Ge2SnS2Se4 [P3m1] by rVV10 -> elastic constant C44 7.44 GPa, Poisson's ratio (Hill average) 0.322
amorphous Si33.33O66.67, Ti in an interstitial position (Ti_i), mean over sites by HSE (remark: this method failed its lab check; a learned potential made the glass; HSE06 spreads holes too much in silica) -> transition level above valence band (+2/+1) 4.18 eV, transition level below conduction band (+2/+1) 3.32 eV, transition level above valence band (+1/0) 4.87 eV, transition level below conduction band (+1/0) 2.62 eV, transition level above valence band (+2/0) 4.52 eV, transition level below conduction band (+2/0) 2.97 eV